Computed values

When PtCuKS₃ (P6₃/mcm, no. 193) is calculated with r2SCAN, the unit cell volume is 505.7 Å³ and the number of atoms in the cell is 24.
When MnFePt (Cm) is calculated with PET-OMat-S (machine-learned potential) (remark: doubtful), the unit cell volume (6 atoms) is 83.82 Å³.
When TaMoC₂ (P3̄m1, no. 164) is calculated with PBE, the unit cell volume (4 atoms) is 44.60 Å³.
We ran r2SCAN on zinc orthovanadate (P1̄, no. 2) and found that its unit cell volume (13 atoms) is 159.8 Å³.
When PtRhCo₂ (P2/m, no. 10) is calculated with r2SCAN, the unit cell volume (8 atoms) is 103.7 Å³.
We ran HSE06 on ZrAgZn (P-62m) and found that its unit cell volume is 166.5 Å³ and its number of formula units Z is 3.
When LaThGe₂MoN₇ (Cmm2, no. 35) is calculated with HSE06, the unit cell volume is 696.0 Å³ and the number of formula units Z is 4.
We ran PET-OMAD-S (machine-learned potential) on rock-salt SrO (Fm-3m) and found that its unit cell volume (Z = 4) is 134.5 Å³.